hexagonal Mn5Si3 [P63/mcm] was studied in B3LYP, where its net magnetic moment equals 15.41 μB/formula unit.
Within DFT (r2SCAN), MnBiVO5 [P-1] (remark: other calculations of this phase find no net moment) is found to have a net magnetic moment of 5.00 μB/formula unit.
Within DFT (r2SCAN), Hf2MnZn3 [P63/mmc] is found to have a net magnetic moment of 1.45 μB/formula unit.
Within DFT (r2SCAN), Ca2LaRuO6 [Pc] is found to have a net magnetic moment of 0.00 μB/formula unit.
Y2PdGe [P21/m] was studied in DFT (r2SCAN), where its net magnetic moment equals 0.00 μB/formula unit.
Within HISS, infinite-layer nickelate GdNiO2 (remark: another spin order may be lower) is found to have a net magnetic moment of 7.98 μB/formula unit.
La2NiP2Se [P-6m2] was studied in DFT-PBEsol (remark: another spin order may be lower), where its net magnetic moment equals 1.99 μB/formula unit.
Within DFT-PBEsol, ScBiTi2O6 [P4/mmm] is found to have a net magnetic moment of 0.37 μB/formula unit.